First-principles data

compound  symmetry  functional  result
HfSSe  No. 156  PBE+D3(BJ)  cell volume V (Z = 1) 68.58 Å³; volume per atom 22.86 Å³
MgAu4ZnAl2  R-3m  r2SCAN  unit cell volume (hexagonal axes) 389.8 Å³; number of atoms in the cell 24
Y3Sb2S  P-3m1  HISS  volume of the unit cell 159.6 Å³; number of atoms in the cell 6
copper(II) diphosphate  No. 14  r2SCAN  unit cell volume (Z = 2) 237.5 Å³
Mg2ScAg3  P4/mmm  HSE12s  conventional cell volume 115.5 Å³; number of atoms in the cell 6; volume per atom 19.25 Å³
iron pernitride  No. 58  LDA  unit cell volume 43.42 Å³; number of atoms in the cell 6
RbCa2IO6  P-31m  PBE  unit cell volume 211.6 Å³; number of formula units Z 1
TiCdYO4F  No. 62  HSE06  volume of the unit cell (32 atoms) 439.4 Å³; volume per atom 13.73 Å³
zinc-blende CdS  F-43m  LDA  unit cell volume 192.5 Å³; number of formula units Z 4; volume per atom 24.06 Å³
ordered TiSe0.5S0.5  No. 74  PBEsol  volume of the unit cell (16 atoms) 266.1 Å³
V2Si2O9  No. 31  r2SCAN  unit cell volume (26 atoms) 489.3 Å³; volume per atom 18.82 Å³
SnCdBeO4  No. 82  r2SCAN  unit cell volume 188.1 Å³; number of formula units Z 2
V3RhIr2  P4/mmm  r2SCAN  unit cell volume 82.02 Å³; number of atoms in the cell 6; volume per atom 13.67 Å³
InScLa6  No. 123  r2SCAN  volume of the unit cell 270.4 Å³; number of formula units Z 1; volume per atom 33.80 Å³
ZnBa2O3  No. 71  HSE06  unit cell volume 210.3 Å³; number of formula units Z 2; volume per atom 17.53 Å³
LiAgI2  I-42d  r2SCAN  unit-cell volume 546.1 Å³; number of atoms in the cell 16; volume per atom 34.13 Å³
In2IrRhMg4  No. 187  r2SCAN  unit cell volume 153.7 Å³; number of atoms in the cell 8
Ni6Pt6PdCo  No. 8  EAM (force field)  cell volume V 362.5 Å³; number of atoms in the cell 28
thortveitite-type scandium digermanate  -  MACE-MPA-0 (machine-learned potential)  unit cell volume 282.8 Å³; number of formula units Z 2
Sn3ZrO8  No. 121  MACE-MPA-0 (machine-learned potential)  conventional cell volume 285.8 Å³; number of atoms in the cell 24; volume per atom 11.91 Å³
YHBr  No. 166  r²SCAN+rVV10  cell volume V (hexagonal axes) 363.6 Å³; number of atoms in the cell 18; volume per atom 20.20 Å³
ordered Zn0.25Cd0.75Te  No. 215  LDA  unit-cell volume (8 atoms) 255.1 Å³
RhPt3  Pmmm  SCAN+rVV10  unit-cell volume 57.60 Å³; number of atoms in the cell 4
MnSnO4  P21/c  r²SCAN+rVV10  cell volume 126.4 Å³; number of formula units Z 2